## AuBrCl3K2 (Amm2)
MACE-MPA-0 (machine-learned potential) results
volume of the conventional unit cell: 461.4 Å³
number of atoms in the cell: 14
volume per atom: 32.96 Å³